Computed values

PbPt5 (Cmmm, orthorhombic) by HSE12s => average DOS within approximately ±0.2 eV of the Fermi level 0.433 states/eV per atom
GaSrZn3 (I4mm, tetragonal), (110) in-plane biaxial strain of +1.5%, no out-of-plane cell relaxation by DFT-LDA => average DOS within approximately ±0.2 eV of the Fermi level 0.465 states/eV per atom
Pt7AlGe2 (I4/mmm), (100) surface, 7.9 Å film by DFT-LDA => average DOS within approximately ±0.2 eV of the Fermi level 0.569 states/eV per atom
Ti3NbAl4 (C2/m) by r2SCAN+SOC => average DOS within approximately ±0.2 eV of the Fermi level 0.655 states/eV per atom
D019 Fe3Sn (P63/mmc) by HISS => average DOS within approximately ±0.2 eV of the Fermi level 0.252 states/eV per atom, spin polarization P close to the Fermi level -10.15 %, maximum atom-resolved spin moment 3.131 μB [measured: ordered moment = 2.27 μB (D0_19, for Fe, 77 K)]
Cr7Ni (Im-3m) by r2SCAN meta-GGA (remark: doubtful) => average DOS within approximately ±0.2 eV of the Fermi level 0.496 states/eV per atom, spin polarization P close to the Fermi level 83.44 %, maximum atom-resolved spin moment 2.659 μB
IrTi (Cmcm, orthorhombic), lattice parameters set to VIr values by HSE06 hybrid DFT => average DOS within approximately ±0.2 eV of the Fermi level 0.404 states/eV per atom
Ti2SnN, (11-20) film, about 8 Å thick (on the ordered crystal's own axes) by r2SCAN meta-GGA => average DOS within approximately ±0.2 eV of the Fermi level 0.579 states/eV per atom
AsCo3Te4 (I-42m, tetragonal) by r2SCAN meta-GGA (remark: doubtful: the run may have ended in a false, metastable or unconverged electronic or spin state) => average DOS within approximately ±0.2 eV of the Fermi level 0.910 states/eV per atom, spin polarization P close to the Fermi level -65.04 %, maximum atom-resolved spin moment 2.218 μB
CrCuTe4 (P2/m, monoclinic), -1.5% equibiaxial strain in (100) by DFT-LDA => average DOS within approximately ±0.2 eV of the Fermi level 0.433 states/eV per atom, spin polarization P close to the Fermi level -25.45 %, maximum atom-resolved spin moment 2.688 μB
Ag2CuGa2 (I4mm, tetragonal) by vdW-DF-C09 => average DOS within approximately ±0.2 eV of the Fermi level 0.297 states/eV per atom
Co4PbU (F-43m, cubic) by r2SCAN meta-GGA => average DOS within approximately ±0.2 eV of the Fermi level 1.025 states/eV per atom